At the r2SCAN+rVV10 level, β-lead phosphate shows a bulk elastic modulus of 84 GPa. As measured, it has a bulk modulus of 43.93 GPa (trigonal high-pressure phase, 298 K, fit to data at 1.8-6 GPa, extrapolated to zero pressure, compression). According to r2SCAN, Y₃Pt₃Al₈ in C2/m has a bulk elastic modulus of 115 GPa. According to PBEsol, VMnIrPt in Pmmm (remark: doubtful) has a bulk elastic modulus of 258 GPa. According to LDA, Ti3RhC2 in P63/mmc has a bulk elastic modulus of 239 GPa. According to r2SCAN, Sm₅Ga₂Bi in I4/mcm has a bulk elastic modulus of 53 GPa. At the r2SCAN level, Sc₃SiN₂ in P6₃/mmc shows a bulk elastic modulus of 154 GPa. At the r2SCAN+D4 level, CsCl-type TmCd in Pm-3m shows a bulk elastic modulus of 68 GPa. At the HSE06 level, TaPtCu₄ in F-43m shows a bulk elastic modulus of 202 GPa. At the PBEsol level, CaMoO4 in I41/amd shows a bulk elastic modulus of 78 GPa. Experimentally, CaMoO4 (I41/a) has a bulk modulus of 80 GPa. According to r2SCAN, CsCrO₃Cl (cesium chlorochromate) in Pnma has a bulk elastic modulus of 14 GPa. At the r2SCAN level, Mn₅SiC in Cmcm shows a bulk elastic modulus of 133 GPa. According to r2SCAN, BaPtO₃ (barium platinate) in C2/m has a bulk elastic modulus of 84 GPa. According to PBEsol, PbTi₂O₅ in Pmmn has a bulk elastic modulus of 54 GPa. At the MACE-MPA-0 (machine-learned potential) level, ScTlCu₂O₄ in P-3m1 (m/n superlattice, m = 1, n = 1) shows a bulk elastic modulus of 114 GPa. According to r2SCAN, Ti₂CoAl₃ in Pmm2 has a bulk elastic modulus of 126 GPa. At the r2SCAN+U level, MgCrF₆ in R-3 shows a bulk elastic modulus of 28 GPa.